In3GaAl3Sb7 (space group R3m) / PET-MAD-S 1.6 (machine-learned potential) / volume per atom: 31.7 Å³ per atom